Computed values

Calculations on double perovskite RuNiY2O6 with r2SCAN+U yield a √⟨u²⟩ per Cartesian component for Y at 0 K of 0.036 angstrom, a √⟨u²⟩ per Cartesian component for Ni at 0 K of 0.038 angstrom, a √⟨u²⟩ per Cartesian component for Ru at 0 K of 0.030 angstrom and a √⟨u²⟩ per Cartesian component for O at 0 K of 0.055 angstrom.
With DFT (r2SCAN), we obtain for HfBa2O2S2 [I4/mmm] a √⟨u²⟩ per Cartesian component for Ba at 0 K of 0.037 angstrom, a √⟨u²⟩ per Cartesian component for Hf at 0 K of 0.031 angstrom, a √⟨u²⟩ per Cartesian component for O at 0 K of 0.061 angstrom and a √⟨u²⟩ per Cartesian component for S at 0 K of 0.050 angstrom.
With r2SCAN+rVV10, we obtain for Bi2Sr2Ba2O [I4/mmm] a √⟨u²⟩ per Cartesian component for Ba at 0 K of 0.043 angstrom, a √⟨u²⟩ per Cartesian component for Sr at 0 K of 0.044 angstrom, a √⟨u²⟩ per Cartesian component for Bi at 0 K of 0.036 angstrom and a √⟨u²⟩ per Cartesian component for O at 0 K of 0.073 angstrom.
With DFT (r2SCAN), we obtain for C15 TaV2 [Fd-3m] a √⟨u²⟩ per Cartesian component for Ta at 0 K of 0.029 angstrom and a √⟨u²⟩ per Cartesian component for V at 0 K of 0.041 angstrom.
With DFT (r2SCAN), we obtain for FeSeS [Pmn21] a √⟨u²⟩ per Cartesian component for Fe at 0 K of 0.035 angstrom, a √⟨u²⟩ per Cartesian component for Se at 0 K of 0.034 angstrom and a √⟨u²⟩ per Cartesian component for S at 0 K of 0.042 angstrom.
Calculations on Sr2AlNbO6 [Fm-3m] with DFT (r2SCAN) yield a √⟨u²⟩ per Cartesian component for Sr at 0 K of 0.040 angstrom, a √⟨u²⟩ per Cartesian component for Al at 0 K of 0.042 angstrom, a √⟨u²⟩ per Cartesian component for Nb at 0 K of 0.030 angstrom and a √⟨u²⟩ per Cartesian component for O at 0 K of 0.057 angstrom.
Calculations on YPSe3S [P-1] with r2SCAN+rVV10 yield a √⟨u²⟩ per Cartesian component for Y at 0 K of 0.044 angstrom, a √⟨u²⟩ per Cartesian component for P at 0 K of 0.048 angstrom, a √⟨u²⟩ per Cartesian component for Se at 0 K of 0.047 angstrom and a √⟨u²⟩ per Cartesian component for S at 0 K of 0.054 angstrom.
With DFT (r2SCAN), we obtain for RhAuO2 [P63/mmc] a √⟨u²⟩ per Cartesian component for Au at 0 K of 0.032 angstrom, a √⟨u²⟩ per Cartesian component for Rh at 0 K of 0.028 angstrom and a √⟨u²⟩ per Cartesian component for O at 0 K of 0.048 angstrom.
Calculations on Ge2P2S6 [P21/c] with DFT (r2SCAN) yield a √⟨u²⟩ per Cartesian component for Ge at 0 K of 0.053 angstrom, a √⟨u²⟩ per Cartesian component for P at 0 K of 0.048 angstrom and a √⟨u²⟩ per Cartesian component for S at 0 K of 0.059 angstrom.
With DFT (r2SCAN), we obtain for K2B2S7 [C2/c] a √⟨u²⟩ per Cartesian component for K at 0 K of 0.070 angstrom, a √⟨u²⟩ per Cartesian component for B at 0 K of 0.062 angstrom and a √⟨u²⟩ per Cartesian component for S at 0 K of 0.058 angstrom.
With DFT (r2SCAN), we obtain for scheelite-type sodium pertechnetate a √⟨u²⟩ per Cartesian component for Na at 0 K of 0.076 angstrom, a √⟨u²⟩ per Cartesian component for Tc at 0 K of 0.041 angstrom and a √⟨u²⟩ per Cartesian component for O at 0 K of 0.067 angstrom.
With DFT (r2SCAN), we obtain for CaSnTeO6 [P312] a √⟨u²⟩ per Cartesian component for Ca at 0 K of 0.048 angstrom, a √⟨u²⟩ per Cartesian component for Sn at 0 K of 0.032 angstrom, a √⟨u²⟩ per Cartesian component for Te at 0 K of 0.029 angstrom and a √⟨u²⟩ per Cartesian component for O at 0 K of 0.055 angstrom.
With DFT (r2SCAN), we obtain for Cd2Sb2O7 [Fd-3m] a √⟨u²⟩ per Cartesian component for Cd at 0 K of 0.039 angstrom, a √⟨u²⟩ per Cartesian component for Sb at 0 K of 0.027 angstrom and a √⟨u²⟩ per Cartesian component for O at 0 K of 0.055 angstrom.
Calculations on lithium gallium nitride [Ia-3] with DFT (r2SCAN) yield a √⟨u²⟩ per Cartesian component for Li at 0 K of 0.077 angstrom, a √⟨u²⟩ per Cartesian component for Ga at 0 K of 0.036 angstrom and a √⟨u²⟩ per Cartesian component for N at 0 K of 0.054 angstrom.
Calculations on SnHf3Sr4O12 [P-1] with DFT (r2SCAN) yield a √⟨u²⟩ per Cartesian component for Sr at 0 K of 0.041 angstrom, a √⟨u²⟩ per Cartesian component for Hf at 0 K of 0.027 angstrom, a √⟨u²⟩ per Cartesian component for Sn at 0 K of 0.028 angstrom and a √⟨u²⟩ per Cartesian component for O at 0 K of 0.059 angstrom.
Calculations on PdBaF4 [I4/mcm] with DFT (r2SCAN) yield a √⟨u²⟩ per Cartesian component for Ba at 0 K of 0.040 angstrom, a √⟨u²⟩ per Cartesian component for Pd at 0 K of 0.039 angstrom and a √⟨u²⟩ per Cartesian component for F at 0 K of 0.070 angstrom.
With DFT (r2SCAN), we obtain for wurtzite-stannite Cu2ZnGeS4 [Pmn21] a √⟨u²⟩ per Cartesian component for Cu at 0 K of 0.052 angstrom, a √⟨u²⟩ per Cartesian component for Zn at 0 K of 0.048 angstrom, a √⟨u²⟩ per Cartesian component for Ge at 0 K of 0.040 angstrom and a √⟨u²⟩ per Cartesian component for S at 0 K of 0.049 angstrom.
With DFT (r2SCAN), we obtain for Zn2Mo3N [P4132] a √⟨u²⟩ per Cartesian component for Mo at 0 K of 0.035 angstrom, a √⟨u²⟩ per Cartesian component for Zn at 0 K of 0.040 angstrom and a √⟨u²⟩ per Cartesian component for N at 0 K of 0.052 angstrom.
Calculations on ZnCuLaP2 [P3m1] with DFT (r2SCAN) yield a √⟨u²⟩ per Cartesian component for La at 0 K of 0.034 angstrom, a √⟨u²⟩ per Cartesian component for Cu at 0 K of 0.051 angstrom, a √⟨u²⟩ per Cartesian component for Zn at 0 K of 0.047 angstrom and a √⟨u²⟩ per Cartesian component for P at 0 K of 0.048 angstrom.
Calculations on CdSrAsH [P63mc] with DFT (r2SCAN) yield a √⟨u²⟩ per Cartesian component for Sr at 0 K of 0.044 angstrom, a √⟨u²⟩ per Cartesian component for Cd at 0 K of 0.042 angstrom, a √⟨u²⟩ per Cartesian component for As at 0 K of 0.043 angstrom and a √⟨u²⟩ per Cartesian component for H at 0 K of 0.150 angstrom.
Calculations on Mg3HgS4 [Pmn21] with DFT (r2SCAN) yield a √⟨u²⟩ per Cartesian component for Mg at 0 K of 0.060 angstrom, a √⟨u²⟩ per Cartesian component for Hg at 0 K of 0.044 angstrom and a √⟨u²⟩ per Cartesian component for S at 0 K of 0.054 angstrom.
Calculations on Al3O3N [R-3m] with DFT (r2SCAN) yield a √⟨u²⟩ per Cartesian component for Al at 0 K of 0.042 angstrom, a √⟨u²⟩ per Cartesian component for O at 0 K of 0.048 angstrom and a √⟨u²⟩ per Cartesian component for N at 0 K of 0.046 angstrom.
With DFT (r2SCAN), we obtain for LiInC2N4 [Pbcn] a √⟨u²⟩ per Cartesian component for Li at 0 K of 0.104 angstrom, a √⟨u²⟩ per Cartesian component for In at 0 K of 0.037 angstrom, a √⟨u²⟩ per Cartesian component for C at 0 K of 0.059 angstrom and a √⟨u²⟩ per Cartesian component for N at 0 K of 0.065 angstrom.
Calculations on SnZnGe2O6 [C2/c] with DFT (r2SCAN) yield a √⟨u²⟩ per Cartesian component for Zn at 0 K of 0.048 angstrom, a √⟨u²⟩ per Cartesian component for Sn at 0 K of 0.040 angstrom, a √⟨u²⟩ per Cartesian component for Ge at 0 K of 0.037 angstrom and a √⟨u²⟩ per Cartesian component for O at 0 K of 0.065 angstrom.